First-principles data

- rock-salt ScN [Fm-3m]: r²SCAN volume of the conventional unit cell (8 atoms) 91.63 Å³
- monoclinic Li3Pb2Cl7 (lithium lead chloride) [C2/m]: r²SCAN+rVV10 volume of the conventional unit cell 511.9 Å³, number of formula units Z 2